DFT results

Crystal, Symmetry, Functional, Result
Sn₄Ga₁₂ZnBa₄P₆, "I-43m, #217", r2SCAN, unit cell volume 1286 Å³; number of atoms in the cell 54
In₆P₃BiSb₂, "P3m1, #156", HSE06, unit cell volume (12 atoms) 367.8 Å³